First-principles data

ordered Hf0.5Ti0.5C (R-3m), (10-14) facet; the study of adsorption in BEEF-vdW (on RPBE's structures); spread of the adsorption energy of H over BEEF-vdW's ensemble: 0.12 eV; spread of the adsorption energy of OH over BEEF-vdW's ensemble: 0.33 eV; spread of the adsorption energy of H less that of OH over BEEF-vdW's ensemble: 0.39 eV